A (010) slab of orthorhombic Al1 Te1 Y2 (space group Cmcm) was studied in DFT-r2SCAN, where its work function Φ equals 3.57 eV.

Within DFT-r2SCAN, the (100) surface of Ti3InN (space group Pm-3m) (ending in TiIn over Ti2N) is found to have a work function Φ of 4.15 eV.